compound; symmetry; theory; result
orthorhombic In4GaPAs4; Imm2; GGA-PBEsol; "volume of the unit cell 529.1 Å³; number of formula units Z 2"
rhombohedral Ge7SbTe6; R-3; r2SCAN+rVV10; "volume of the unit cell (hexagonal axes) 2369 Å³; number of formula units Z 6"
tetragonal Ni3Ga; I4/mmm; DFT-LDA; volume of the unit cell (Z = 2) 85.64 Å³
trigonal BiGeSbO6; P312; HSE; volume of the unit cell (9 atoms) 114.2 Å³
BP; Fmm2; PBE+D3(BJ); "volume of the unit cell 126.8 Å³; number of formula units Z 4; volume per atom 15.85 Å³"
tetragonal SrCaSn2O6; P4/mmm; rigid-ion Morse (force field); "volume of the unit cell 132.0 Å³; number of formula units Z 1; volume per atom 13.20 Å³"
monoclinic PbCuOsO5; C2/c; r2SCAN+U; "volume of the unit cell 434.2 Å³; number of formula units Z 4; volume per atom 13.57 Å³"
rhombohedral V2AlB6; R-3m; r²SCAN; "volume of the unit cell (hexagonal axes, Z = 3) 217.6 Å³; volume per atom 8.060 Å³"
BaSrHf2O6; I-42m; GGA-PBE; volume of the unit cell (20 atoms) 287.8 Å³
orthorhombic Ag (metallic silver); Cmcm; GGA-PBEsol; volume of the unit cell (4 atoms) 66.63 Å³
hexagonal MgS (magnesium monosulfide); P63mc; GGA-PBE; "volume of the unit cell 184.4 Å³; number of atoms in the cell 8; volume per atom 23.05 Å³"
tetragonal MoPt2Au; P4/mmm; DFT-LDA; volume of the unit cell (4 atoms) 60.99 Å³